Simulation summary

compound	symmetry	system	functional	result
V2 Zn3	I4/mmm	-	r2SCAN meta-GGA	energy above the convex hull 0.0 meV per atom; atomization energy per atom 2.89 eV per atom; total DOS at the Fermi energy 0.36 per eV per atom; Sommerfeld constant without mass enhancement 4.20 mJ/(mol K²); density 7.15 g/cm³
Lu2PtPd	Fm-3m	-	r2SCAN meta-GGA	frequency of the lowest Γ-point optical mode (negative values denote imaginary frequencies) 71.25 1/cm; isotropically averaged linear thermal expansion coefficient (TEC) at 300 K 12.06 ×10⁻⁶ K⁻¹; Grüneisen constant γ at 300 K 2.123; heat capacity C<sub>p</sub> at 300 K 101.88 J/(mol K); 298.15 K entropy 192.72 J/(mol K)
C5 Ti8	R-3m	-	PBEsol+DMFT at 600 K with a fixed double counting	relative DMFT spectral weight of the magnetic ions at the poorer gap edge (taken as 0 for no gap or a gap set by a wide band) 0.00 %; electronic heat capacity coefficient by DMFT 6.9 mJ/(mol K²)
Br8 Cs1 Tl2	C2/m	-	r2SCAN+rVV10	energy above the convex hull 102 meV per atom; atomization energy per atom 2.30 eV per atom; total DOS at the Fermi energy 0.25 per eV per atom; Sommerfeld constant without mass enhancement 6.6 mJ/(mol K²); density 4.81 g/cm³; formation energy per atom including spin-orbit coupling -0.718 eV per atom
Ge1 Mg2 O6 Ti1	R3	-	DFT (PBEsol)	⟨ε<sub>∞</sub>⟩ 4.295; isotropically averaged linear thermal expansion coefficient (TEC) at 300 K 7.902 ×10⁻⁶ K⁻¹; Grüneisen constant γ at 300 K 1.357; heat capacity C<sub>p</sub> at 300 K 184.6 J/(mol K); 298.15 K entropy 149.3 J/(mol K); n<sub>∞</sub> (orientational average) 2.072
Ir1 Pt3 Si4	Pm	-	r2SCAN meta-GGA	energy above the convex hull 0.0 meV per atom; atomization energy per atom 6.09 eV per atom; total DOS at the Fermi energy 0.22 per eV per atom; Sommerfeld constant without mass enhancement 4.08 mJ/(mol K²); density 12.48 g/cm³; formation energy per atom including spin-orbit coupling -0.715 eV per atom
Mg3 P2 Pd4 Pt3	Cmmm	-	r2SCAN meta-GGA	energy above the convex hull 81 meV per atom; atomization energy per atom 4.44 eV per atom; total DOS at the Fermi energy 0.29 per eV per atom; Sommerfeld constant without mass enhancement 8.3 mJ/(mol K²); density 9.40 g/cm³; formation energy per atom including spin-orbit coupling -0.649 eV per atom
Ag1 Pd7	Fm-3m	-	PBEsol+DMFT	electronic specific heat coefficient C<sub>el</sub>/T 42.432 mJ/(mol K²)
molybdenum triboride (MoB<sub>3</sub>)	R-3m	+1.6% (0001) biaxial strain	PBEsol+DMFT	electronic specific heat coefficient C<sub>el</sub>/T 1.164 mJ/(mol K²)
Ag9 C3 Ti4	R-3m	-	r2SCAN, harmonic	first phonon band gap edge ratio from r2SCAN (upper/lower, 1 when there is no gap) 1.05; zero-point energy (r2SCAN) 45.4 meV per atom; r²SCAN-calculated S<sub>vib</sub> at 298 K 510 J/(mol K)
Cr1 H1 O5 P1	P-1	-	r2SCAN+U	energy above the convex hull 36 meV per atom; total DOS at the Fermi energy 0.06 per eV per atom; Sommerfeld constant without mass enhancement 1.12 mJ/(mol K²); density 3.33 g/cm³
Ag1 Se2	Pa-3	-	r2SCAN meta-GGA	energy above the convex hull 0.0 meV per atom; atomization energy per atom 2.73 eV per atom; total DOS at the Fermi energy 0.50 per eV per atom; Sommerfeld constant without mass enhancement 3.51 mJ/(mol K²); density 6.37 g/cm³